{"compound": "Al6Ba4O13", "space_group": "I-43m", "system": "temperature: 300", "method": "r2SCAN meta-GGA", "maximum over directions of the r2SCAN lattice thermal conductivity (LTC) at 300 K [W/m-K]": 1.61, "isotopically pure average lattice thermal conductivity at 300 K (r2SCAN, BTE) [W/m-K]": 1.65, "τ_4ph⁻¹/τ_tot⁻¹ for heat-carrying modes (r2SCAN-BTE, T = 300 K) [%]": 17.5, "cutoff MFP giving half of the total lattice thermal conductivity at 300 K by the BTE with the r2SCAN meta-GGA [nm]": 2.3, "κL along a at 300 K (BTE, r2SCAN) [W/m-K]": 1.61, "b-axis κl at T = 300 K obtained by solving the BTE with the r²SCAN functional [W/m-K]": 1.61}